| Formula | Symmetry | System | Theory | Remark | Result | experiment |
|---|---|---|---|---|---|---|
| Ti$_{2}$V$_{3}$C$_{4}$ (001) surface | #12 | terminated by Ti over C | r²SCAN | - | tensile surface stress averaged over directions 1.9 N/m | - |
| BiCuOSe (101) surface | #129 | terminated by Se over CuO | r²SCAN | - | outer atoms move out from slab middle (Se) 0.00 Å | - |
| Si$_{5}$C$_{3}$Ge$_{2}$ | #119 | +0.8% biaxial strain in the (001) plane | HSE | doubtful | energy relative to the unstrained cell 0.882 meV/atom | - |
| Ba$_{2}$Ce(CO$_{3}$)$_{3}$F | #11 | - | r2SCAN+U | - | energy above hull 0.0 meV/atom; density 4.71 g/cm³ | density = 4.7 g/cm³ (kukharenkoite-(Ce)) |